Q: What does vdW-DF-cx give for Bi3 In1 Se6 (R3m, rhombohedral)?
A: The total magnetic moment is 0.00 μB/formula unit.

Task: estimate the r2SCAN+rVV10 result for B1 HoS (remark: 4f moments left out).
Answer: magnetic moment 0.00 μB per formula unit

Q: What does PBEsol give for Ca1 Co1 Ni1 P2 (I-4m2, tetragonal) (remark: other calculations of this phase find no net moment)?
A: The net magnetic moment is 0.67 μB/formula unit.

Q: What does LDA give for Co2Pd7 (P-31m) (remark: another spin order may be lower)?
A: The magnetic moment per formula unit is 6.22 μB.

Q: What does HSE06 give for Ca1 Cr7 Mn16 O32 (P1, triclinic) (remark: the magnetic order is undecided)?
A: The total spin moment per formula unit is 4.00 μB.

Q: What does r²SCAN give for Al1 Ba1 Pd1 (P4/nmm, tetragonal)?
A: The total spin moment is 0.00 μB per formula unit.

Q: What does r²SCAN give for B2 O11 Sn4 (P-1, triclinic)?
A: The total spin moment is 0.00 μB/formula unit.

Task: estimate the r²SCAN result for Re1 V2 W1 (P4/mmm, tetragonal).
Answer: magnetic moment 0.00 μB per formula unit

Task: estimate the r²SCAN result for V2Se2O11 (C2/c).
Answer: total spin moment 0.01 μB/formula unit

Q: What does r²SCAN give for Al1 Ge1 Mn1 (Amm2, orthorhombic)?
A: The total magnetic moment is 0.00 μB per formula unit.

Q: What does AM05 give for Mn1 Se5 Zn4 (R3m, rhombohedral) (remark: other calculations of this phase find no net moment)?
A: The total spin moment is 5.0 μB per formula unit.

Task: estimate the vdW-DF-cx result for Mn2 Pd5 Sb1 (I4/mmm, tetragonal).
Answer: net moment 0.00 μB/formula unit

Q: What does r²SCAN give for Mn3 O8 Rb1 Ti1 (Cm, monoclinic)?
A: The magnetic moment is 4.00 μB per formula unit.

Q: What does HSE06 give for Mn2 O8 W1 Zr1 (Amm2, orthorhombic) (remark: another spin order may be lower)?
A: The total magnetic moment is 8.00 μB/formula unit.

Task: estimate the r2SCAN+U result for Ca5 Co2 O12 Sc2 (C2, monoclinic) (remark: the magnetic order is undecided).
Answer: net moment per formula unit 0.00 μB

Q: What does PBE give for I1 La4 Pb2 (I-42d, tetragonal)?
A: The magnetic moment per formula unit is 0.00 μB.

Q: What does r²SCAN give for Hf8 In4 N5 (P-3m1, trigonal)?
A: The total magnetic moment is 0.00 μB per formula unit.

Task: estimate the mBJ result for CuNb2O6 (C2/m) (remark: not the ground state).
Answer: total magnetic moment per formula unit 1.00 μB

Task: estimate the LDA result for Co4 Ir2 Ta1 Ti1 (Pmm2, orthorhombic).
Answer: total magnetic moment 0.00 μB/formula unit

Q: What does r2SCAN+rVV10 give for Cs1 Dy1 S1 Se1 (R3m, rhombohedral) (remark: 4f moments left out)?
A: The magnetic moment is 0.00 μB/formula unit.

Task: estimate the r²SCAN result for Sr2SbF (I-42d).
Answer: total spin moment 0.00 μB per formula unit

Q: What does r2SCAN+rVV10 give for thiospinel FeRh2S4 (remark: the magnetic order is undecided)?
A: The magnetic moment is 0.00 μB/formula unit.

Task: estimate the vdW-DF-cx result for Cr1 P4 (C2/c, monoclinic).
Answer: net magnetic moment 0.00 μB per formula unit

Task: estimate the r²SCAN result for B2 Cr5 (Cmmm, orthorhombic).
Answer: magnetic moment 0.16 μB per formula unit

Q: What does rVV10 give for Pb2V2Te5 (P-3m1) (remark: another spin order may be lower)?
A: The total magnetic moment is 4.17 μB per formula unit.

Q: What does r2SCAN+rVV10 give for Ba2 Li3 N4 Nb1 (C2/c, monoclinic)?
A: The magnetic moment is 0.00 μB per formula unit.

Task: estimate the r2SCAN+D3(BJ) result for rutile MoO2 (P4_2/mnm, tetragonal).
Answer: magnetic moment 2.00 μB/formula unit

Q: What does PBEsol give for Ta2RuCo3Ni2 (Cmmm) (remark: another spin order may be lower)?
A: The magnetic moment is 1.84 μB per formula unit.

Q: What does LDA give for Co3 Fe13 (P4/mmm, tetragonal)?
A: The net magnetic moment is 38.26 μB per formula unit.

Task: estimate the r2SCAN+rVV10 result for ScSn3Bi5 (P3m1).
Answer: net magnetic moment 0.00 μB/formula unit

Task: estimate the r²SCAN result for ZrTi2Cr3Ge3 (Amm2).
Answer: total magnetic moment per formula unit 5.6 μB

Task: estimate the r²SCAN result for As1 In1 (P4_2/mnm, tetragonal).
Answer: net moment per formula unit 0.00 μB